First-principles data

crystal & space group & case & functional & depth of the defect's deepest level from the nearer band edge [eV] & acceptor ionization energy [eV] \\
\hline
In$_{4}$As$_{3}$P & #25 & Ge$_{As}$ center & r²SCAN+rVV10, against HSE06's band edges & 0.17 & 0.17 \\